Calculated properties

Calculations on Sc3Mg2 intermetallic [P4/mmm, tetragonal] with r²SCAN yield a volume-specific absorption cross-section σ_abs/V of a small sphere in H₂O (400–700 nm) of 24 μm²/μm³ and a volume-specific absorption cross-section σ_abs/V of a small sphere in H₂O (700–1350 nm) of 7.5 μm²/μm³.
With r²SCAN, we obtain for SrCaCu intermetallic [Cmcm, orthorhombic] a volume-specific absorption cross-section σ_abs/V of a small sphere in H₂O (400–700 nm) of 54 μm²/μm³ and a volume-specific absorption cross-section σ_abs/V of a small sphere in H₂O (700–1350 nm) of 6.7 μm²/μm³.
With r²SCAN, we obtain for La3RuAl3Ge2 [P-62m] a volume-specific absorption cross-section σ_abs/V of a small sphere in H₂O (400–700 nm) of 9.3 μm²/μm³ and a volume-specific absorption cross-section σ_abs/V of a small sphere in H₂O (700–1350 nm) of 3.6 μm²/μm³.
Calculations on Mg2Ag2Al intermetallic [Immm, orthorhombic] with r²SCAN yield a volume-specific absorption cross-section σ_abs/V of a small sphere in H₂O (400–700 nm) of 12 μm²/μm³ and a volume-specific absorption cross-section σ_abs/V of a small sphere in H₂O (700–1350 nm) of 4.2 μm²/μm³.
With r2SCAN+rVV10, we obtain for AuGeTe [P1, triclinic] a volume-specific absorption cross-section σ_abs/V of a small sphere in H₂O (400–700 nm) of 11 μm²/μm³ and a volume-specific absorption cross-section σ_abs/V of a small sphere in H₂O (700–1350 nm) of 3.0 μm²/μm³.
With r²SCAN, we obtain for the zirconium rhodium selenide Zr3RhSe [Cmcm, orthorhombic] a volume-specific absorption cross-section σ_abs/V of a small sphere in H₂O (400–700 nm) of 17 μm²/μm³ and a volume-specific absorption cross-section σ_abs/V of a small sphere in H₂O (700–1350 nm) of 4.6 μm²/μm³.
Calculations on YMg5Cu2 [Immm] with r²SCAN yield a volume-specific absorption cross-section σ_abs/V of a small sphere in H₂O (400–700 nm) of 19 μm²/μm³ and a volume-specific absorption cross-section σ_abs/V of a small sphere in H₂O (700–1350 nm) of 4.1 μm²/μm³.
With r²SCAN, we obtain for La3RuPd2 intermetallic [Cmmm, orthorhombic] a volume-specific absorption cross-section σ_abs/V of a small sphere in H₂O (400–700 nm) of 16 μm²/μm³ and a volume-specific absorption cross-section σ_abs/V of a small sphere in H₂O (700–1350 nm) of 5.1 μm²/μm³.